DFT results

Formula; Space group; Theory; E_form [eV/atom]
C₁₆H₂₈N₂O₅S; P1, no. 1; r2SCAN+rVV10; -0.25